First-principles data

## SnO2 (P4_2/nmc)
SevenNet-0 (machine-learned potential) results
unit cell volume: 72.02 Å³
number of atoms in the cell: 6

## SiSe2 (P-3m1)
LDA results
unit-cell volume: 62.37 Å³
number of atoms in the cell: 3